{"compound": "Eu2O2Te", "space_group": "I4/mmm", "method": "DFT-r2SCAN", "bulk modulus B0 [GPa]": 54}
{"compound": "monoclinic CsLaSiO4", "space_group": "P2_1/m", "method": "DFT-HSE06", "computed electronic band gap [eV]": 6.25}
{"compound": "Ru3AlGe2", "space_group": "Cmmm", "method": "DFT-r2SCAN", "volume-normalized absorption cross section of a small nanosphere in water (400–700 nm) [μm²/μm³]": 11, "volume-normalized absorption cross section of a small nanosphere in water (700–1350 nm) [μm²/μm³]": 12}
{"compound": "Sr2Bi2O7", "space_group": "Imma", "method": "r²SCAN shifted to the HSE06 gap", "computed optical absorption onset relative to Eg [eV]": 0.34, "absorption threshold for vertical transitions at α = 10 μm⁻¹ [eV]": 3.09, "direct absorption coefficient at 589 nm [per μm]": 1.8, "theoretical maximum power conversion efficiency of a 0.5 μm thick solar cell from direct absorption [%]": 18.0}